Computed values

- Ba₃Zn₉Ga₂ (Immm, No. 71): r2SCAN Vzz at the Ga nucleus 3.38 ×10²¹ V/m², asymmetry parameter of the electric field gradient at Ga 0.97, Ga quadrupolar coupling magnitude 14.0 MHz, frequency of the uppermost Ga NQR line 7.99 MHz
- CaZrIr₄Si₄ (P4/mmm, No. 123): r2SCAN heat of formation -1.01 eV/atom
- Im-3m Fe(110) on P42/mnm MgF2(100): r²SCAN+rVV10 (remark: this method failed a lab check: work of separation) work per unit area to separate the interface into two free surfaces 0.605 J/m2
- Sn₂Cu₅S₇ (C2, No. 5), +1.2% biaxial strain parallel to (100): CHGNet 0.3.0 (machine-learned potential) strain energy 0.609 meV atom⁻¹, mean in-plane stress (negative in compression) 0.407 GPa
- a-Ta₀.₆₇Ge₀.₃₃O₂.₃₃₅: r²SCAN+rVV10 (remark: a learned potential made the glass) high-frequency dielectric constant ε∞ 3.73, static dielectric constant (electronic + ionic) 14.1
- Pm-3m RuAl(100) on Cmce LaOS(201): r²SCAN+rVV10 shortest interatomic distance across the interface 2.06 Å, interface dipole Δ 1.60 eV
- SnSb₂Te₄/Bi₂Se₃ heterobilayer: r²SCAN+rVV10 (remark: unreliable, as it has next to no gap) binding energy Eb 15.95 meV/Å^2, interfacial distance 3.404 Å, interface dipole Δ -0.70 eV
- BiGaO₄ (Cmmm, No. 65), (331) surface plane: r2SCAN vacuum work function 6.16 eV